Calculated properties

crystal & space group & system & method & result \\
\hline
Sc$_6$Mn$_5$Al$_7$ & P6$_3$/mcm, No. 193 & - & r2SCAN meta-GGA & energy above hull (E$_{hull}$) 0.0 meV per atom; cohesive energy E$_c$ 4.08 eV/atom; electronic DOS g(E$_F$) 0.71 per eV per atom; Sommerfeld parameter γ from the bare DOS at E$_F$ 29.9 mJ/(mol K²); mass density 3.84 g cm⁻³ \\
Mn$_2$AlB$_2$ MAB phase & Cmmm, No. 65 & +1% uniaxial strain along [001] & PBEsol+DMFT & Sommerfeld coefficient γ 21.145 mJ/(mol K²) \\
Ta$_2$V$_2$CN$_3$ & P3m1, No. 156 & - & PBEsol+DMFT & Sommerfeld coefficient γ 8.840 mJ/(mol K²) \\
Th4AmO10 & I4/mmm & - & r2SCAN meta-GGA & energy above hull (E$_{hull}$) 21 meV per atom; cohesive energy E$_c$ 7.58 eV/atom; electronic DOS g(E$_F$) 0.11 per eV per atom; Sommerfeld parameter γ from the bare DOS at E$_F$ 3.9 mJ/(mol K²); mass density 10.27 g cm⁻³; spin-orbit-corrected formation energy per atom -3.978 eV/atom \\
LiPd & P$\bar{6}$m2, No. 187 & - & r2SCAN meta-GGA & entropy of lattice vibrations at 50 K 5.2 J/(mol K); entropy of lattice vibrations at 100 K 17.2 J/(mol K); entropy of lattice vibrations at 200 K 39.4 J/(mol K); entropy of lattice vibrations at 298 K 56.0 J/(mol K); entropy of lattice vibrations at 600 K 88.6 J/(mol K); entropy of lattice vibrations at 1000 K 113.6 J/(mol K) \\
Sb$_4$Se$_3$S$_3$ & P2$_1$/m, No. 11 & - & r2SCAN+rVV10 & molar heat capacity at constant volume at 50 K 100 J/(mol K); molar heat capacity at constant volume at 100 K 175 J/(mol K); molar heat capacity at constant volume at 200 K 224 J/(mol K); molar heat capacity at constant volume at 298 K 237 J/(mol K); molar heat capacity at constant volume at 600 K 246 J/(mol K); molar heat capacity at constant volume at 1000 K 248 J/(mol K) \\
La6PtAu5 & Immm & - & r2SCAN meta-GGA & energy above hull (E$_{hull}$) 75 meV per atom; cohesive energy E$_c$ 4.75 eV/atom; electronic DOS g(E$_F$) 0.79 per eV per atom; Sommerfeld parameter γ from the bare DOS at E$_F$ 22.3 mJ/(mol K²); mass density 10.56 g cm⁻³; spin-orbit-corrected formation energy per atom -0.896 eV/atom \\
DyTiSbO$_6$ & P312, No. 149 & - & a learned potential, harmonic, at constant volume, without any electrons' part, on a structure that the potential relaxed and DFT didn't & harmonic vibrational heat capacity at T = 298 K using a machine-learning force field (MLFF) 165.6 J/(mol K) \\
Zn$_2$GeSiP$_4$ & I$\bar{4}$, No. 82 & - & r2SCAN, harmonic & upper edge divided by lower edge of the lowest-frequency gap in the r2SCAN phonon spectrum (set to 1 without a gap) 1.05; r2SCAN ZPE 49.6 meV per atom; r2SCAN phonon entropy S$_{ph}$(298 K) 196.0 J/(mol K) \\
Ca2IrAl3 & P63/mmc & - & r2SCAN meta-GGA & energy above hull (E$_{hull}$) 0.0 meV per atom; cohesive energy E$_c$ 4.33 eV/atom; electronic DOS g(E$_F$) 0.46 per eV per atom; Sommerfeld parameter γ from the bare DOS at E$_F$ 6.54 mJ/(mol K²); mass density 5.01 g cm⁻³; spin-orbit-corrected formation energy per atom -0.646 eV/atom \\
Cs$_2$Ag$_2$HfS$_4$ & C222, No. 21 & - & r2SCAN+rVV10 & molar heat capacity at constant volume at 50 K 101.7 J/(mol K); molar heat capacity at constant volume at 100 K 155.7 J/(mol K); molar heat capacity at constant volume at 200 K 198.0 J/(mol K); molar heat capacity at constant volume at 298 K 211.5 J/(mol K); molar heat capacity at constant volume at 600 K 220.5 J/(mol K); molar heat capacity at constant volume at 1000 K 223.2 J/(mol K) \\
BaCaSi$_2$ & Pmc2$_1$, No. 26 & - & r2SCAN meta-GGA & energy above hull (E$_{hull}$) 68 meV per atom; cohesive energy E$_c$ 3.87 eV/atom; electronic DOS g(E$_F$) 0.36 per eV per atom; Sommerfeld parameter γ from the bare DOS at E$_F$ 3.44 mJ/(mol K²); mass density 3.46 g cm⁻³ \\